DFT results

[rVV10] potassium lanthanum sulfide (KLaS₂) (R-3m): calculated Eg^dir = 2.759 eV
[GW (G0W0 from PBEsol)] InAlP2 (P-4m2): calculated Eg^dir = 2.029 eV; vs observed: Al0.5In0.5P (alloy, F-43m): smallest direct gap = 2.61 eV (film, 6e+17 carriers per cm³, p-type cladding layer in laser structure, photoreflectance)
[HSE03] 3R-copper aluminum oxide: calculated Eg^dir = 3.783 eV
[DFT (PBE)] rock-salt sodium hydride: calculated Eg^dir = 4.616 eV